First-principles data

When a boron-for-silicon substitution neighboring a carbon-for-silicon substitution in beta-Si3N4 (#176) is calculated with r2SCAN meta-GGA, the lowest total energy found for defects 3.89 Å apart minus that of the nearest pair in the -1 charge state is -0.07 eV.
When a zinc-for-gallium substitution neighboring a zinc-for-gallium substitution in GaAs is calculated with r2SCAN meta-GGA, the lowest total energy found for defects 5.67 Å apart minus that of the nearest pair in the -2 charge state is -0.10 eV.
When an aluminum-for-zinc substitution neighboring a sodium-for-zinc substitution in ZnO is calculated with r2SCAN meta-GGA, the lowest total energy found for defects 4.56 Å apart minus that of the nearest pair in the 0 charge state is 0.23 eV.
When a carbon-for-oxygen substitution neighboring a fluorine-for-oxygen substitution in β-Ga2O3 (#12) is calculated with r2SCAN meta-GGA, the lowest total energy found for defects 4.01 Å apart minus that of the nearest pair in the -1 charge state is 0.66 eV and the lowest total energy found for defects 4.41 Å apart minus that of the nearest pair in the -1 charge state is 0.87 eV.